{"compound": "CaAuInAl", "space_group": "C2/m", "method": "r²SCAN", "ρλ along the worst axis [×10⁻¹⁶ Ω m²]": 24.0}
{"compound": "MgLaNi₂Si₂", "space_group": "P3̄m1", "method": "SevenNet-l3i5 (machine-learned potential)", "ΔHf [eV per atom]": -0.65}
{"compound": "AgGa₂AsSe₂", "space_group": "I4̄m2", "system": "C-for-As substitution, growth conditions most conducive to defect formation", "method": "r²SCAN+rVV10 with HSE06 band edges", "defect formation energy E^f for a mid-gap Fermi level [eV]": 2.03}
{"compound": "ZnBeO₂", "space_group": "I4̄2d", "method": "r²SCAN", "highest linear electro-optical (Pockels) coefficient [pm/V]": 1.35, "largest EO figure of merit n³r [pm/V]": 9.12, "highest n³r normalized by the relative permittivity in the field direction [pm/V]": 1.08}
{"compound": "Cu₂HgSnTeSe₃", "space_group": "Cm", "method": "r²SCAN + spin-orbit coupling", "remark": "The undoped crystal's own electrons and holes change the coefficient by 10 μV/K or more up to 10²⁰ per cm³ at 300 K, up to 10²⁰ at 600 K and up to 10²⁰ at 900 K, and the second set's often at heavier doping and lower temperature too. Those values, of which some even have their sign reversed, hang on the overlap, and on giving electrons and holes the same relaxation time. r2SCAN can close a real gap", "intrinsic Seebeck coefficient at room temperature with DOS scattering [uV/K]": -88, "intrinsic Seebeck coefficient at 600 K with DOS scattering [uV/K]": -80, "intrinsic Seebeck coefficient at 900 K with DOS scattering [uV/K]": -71}
{"compound": "Hf₃TaSn₂", "space_group": "P3̄m1", "method": "r²SCAN", "volume [A^3/atom]": 20.6}
{"compound": "melt-quenched amorphous silicon lanthanum oxynitride (La/(Si+La) = 0.2, N/(N+O) = 0.62)", "method": "r²SCAN+rVV10", "remark": "a learned potential made the glass", "mass per unit volume [g cm⁻³]": 3.771, "Young's modulus of elasticity [GPa]": 140.312, "average cation coordination number": 4.604, "average bond length [angstrom]": 1.980, "formation energy [eV per atom]": -1.920}
{"compound": "RhPtBi4", "space_group": "P21/c", "method": "r²SCAN+rVV10", "Rh 4d electron count per atom (filled states)": 8.5, "centroid of the occupied Rh 4d PDOS (EF = 0) [eV]": -2.20, "Pt 5d electron count per atom (filled states)": 9.0, "centroid of the occupied Pt 5d PDOS (EF = 0) [eV]": -3.31, "Bi 6s electron count per atom (filled states)": 1.8, "centroid of the occupied Bi 6s PDOS (EF = 0) [eV]": -10.84}
{"compound": "NiPdGe", "space_group": "P6̄2m", "method": "r²SCAN", "volume [A^3/atom]": 13.4}
{"compound": "TlRuO₄", "space_group": "P2", "method": "r²SCAN", "crystal density [g cm⁻³]": 7.99, "energy relative to competing phases [meV/atom]": 26, "cohesive energy [eV per atom]": 4.22, "DOS at EF [per eV per atom]": 0.04}
{"compound": "Ba₂MgB₂S₆", "space_group": "C2/m", "method": "r²SCAN", "mean Ba Bader volume [Å^3]": 26.4, "mean Mg Bader volume [Å^3]": 6.0, "mean B Bader volume [Å^3]": 4.4, "mean S Bader volume [Å^3]": 30.3}
{"compound": "WCo₂Ni", "space_group": "P4/mmm", "system": "uniaxially strained by +2.4% along [001]", "method": "BEEF-vdW", "volume [A^3/atom]": 11.9}
{"compound": "Ca₂AgCoN₂", "space_group": "Pmmm", "method": "r²SCAN", "E(VB) − E(VB−1) in the spin channel of the valence-band maximum [eV]": 0.39}
{"compound": "Mo5Pt3", "space_group": "Cmmm", "method": "r²SCAN", "CIE L*": 84, "a* coordinate in CIELAB color space": 0.00, "CIE 1976 b* coordinate": 2, "CIELAB chroma": 2}
{"compound": "YZrGe", "space_group": "I4/mmm", "method": "r²SCAN", "magnetization M [μB per atom]": 0.25}
{"compound": "CdZn₃Se₄", "space_group": "P4̄3m", "system": "hole transport", "method": "r²SCAN + spin-orbit coupling", "maximum power factor divided by relaxation time at 600 K with a Seebeck coefficient magnitude of at least 100 μV/K [×10¹⁰ W/(m K² s)]": 26}
{"compound": "TiNb3", "space_group": "Fm-3m", "method": "r²SCAN + spin-orbit coupling", "orbital magnetic moment of titanium with spins along the a axis [μB]": -0.030}
{"compound": "LaRh₅SnP₂", "space_group": "P4/mmm", "method": "r²SCAN", "EFG Vzz (La) [×10²¹ V/m²]": 5.20, "lanthanum electric field gradient (EFG) asymmetry parameter": 0.00, "size of the La NMR quadrupolar coupling CQ [MHz]": 25.9, "highest La NQR frequency [MHz]": 5.55, "EFG Vzz (Sn) [×10²¹ V/m²]": -6.80, "tin electric field gradient (EFG) asymmetry parameter": 0.00}
{"compound": "CsRbGeSe2S", "space_group": "C2/m", "method": "r²SCAN+rVV10 shifted to the HSE06 gap", "absorption threshold for vertical transitions at α = 1 μm⁻¹ [eV]": 3.25, "calculated onset energy in excess of the band gap Eg [eV]": 0.30, "absorption threshold for vertical transitions at α = 10 μm⁻¹ [eV]": 3.78, "direct optical absorption coefficient α at λ = 589 nm [per μm]": 0.00, "limiting efficiency of a 0.5-micrometre-thick solar cell based on the direct absorption spectrum [%]": 2.3}
{"compound": "Zr4Co7Ge6", "space_group": "Im-3m", "system": "Ga substituting for Co (6-fold site), 1 in 14", "method": "r²SCAN", "substitution energy E_sub [eV]": 2.01}
{"compound": "Tl3I2Cl", "space_group": "C2/c", "method": "r²SCAN+rVV10", "ΔHf [eV per atom]": -0.85}
{"compound": "4H-BaMnO₂", "method": "r²SCAN+U shifted to the HSE06 gap", "calculated onset energy in excess of the band gap Eg [eV]": 0.33, "absorption threshold for vertical transitions at α = 10 μm⁻¹ [eV]": 3.39, "direct optical absorption coefficient α at λ = 589 nm [per μm]": 0.00, "limiting efficiency of a 0.5-micrometre-thick solar cell based on the direct absorption spectrum [%]": 6.1}
{"compound": "Na3SbTe3", "space_group": "P213", "method": "r²SCAN+rVV10", "ΔHf [eV per atom]": -0.77}
{"compound": "YCr₂Mn₁₀", "space_group": "Cmcm", "method": "r²SCAN", "average Bader charge of Y [e]": 1.64, "average Bader charge of Cr [e]": -0.11, "average Bader charge of Mn [e]": -0.14}
{"compound": "Na₃VOS₃", "space_group": "Cmc2₁", "method": "r²SCAN", "electron Fröhlich coupling constant": 5.71, "valence-band Fröhlich constant": 5.23, "polaron binding energy Ep (holes) [meV]": 175, "polaron-renormalised hole mass [m_e]": 15, "average LO phonon energy [meV]": 31}
{"compound": "stannite Cu₂HgGeS₄", "method": "r²SCAN shifted to the HSE06 gap", "calculated onset energy in excess of the band gap Eg [eV]": 0.03, "absorption threshold for vertical transitions at α = 10 μm⁻¹ [eV]": 2.18, "direct optical absorption coefficient α at λ = 589 nm [per μm]": 9.3, "limiting efficiency of a 0.5-micrometre-thick solar cell based on the direct absorption spectrum [%]": 31.8}
{"compound": "Gd₂RhAu", "space_group": "Amm2", "method": "r²SCAN", "average Bader charge of Gd [e]": 1.49, "average Bader charge of Rh [e]": -1.47, "average Bader charge of Au [e]": -1.51}
{"compound": "TiS₂I₂", "space_group": "C2/m", "method": "r²SCAN+rVV10", "calculated smallest direct band-gap energy Eg,dir [eV]": 1.00, "bandgap calculated with spin–orbit coupling (SOC) [eV]": 0.67}
{"compound": "LaSO", "space_group": "Cmce", "system": "shear strain of +3.6% between the [100] and [001] directions", "method": "vdW-DF3-opt2", "calculated direct band gap [eV]": 1.976}
{"compound": "V2CoPt2", "space_group": "C2/m", "method": "r²SCAN", "EFG Vzz (V) [×10²¹ V/m²]": 0.68, "vanadium electric field gradient (EFG) asymmetry parameter": 0.90, "size of the V NMR quadrupolar coupling CQ [MHz]": 0.857, "highest V NQR frequency [MHz]": 0.168, "EFG Vzz (Co) [×10²¹ V/m²]": 5.91, "cobalt electric field gradient (EFG) asymmetry parameter": 0.75}
{"compound": "Sc₂InIrO₈", "space_group": "Cmmm", "method": "r²SCAN", "volume [A^3/atom]": 12.1}
{"compound": "Zr₂AgGa", "space_group": "P4/mmm", "method": "HISS", "lowest Γ-point phonon frequency excluding acoustic modes (imaginary reported as negative) [cm^-1]": 104.6}